Task: estimate the r2SCAN result for tetragonal AuPd6Fe [I41/amd, #141].
Answer: largest atomic moment 3.63 μB, magnetisation 0.49 T, size of the spin polarisation at Fermi level 57 % and lead of parallel spins over the best other order 38 meV per magnetic atom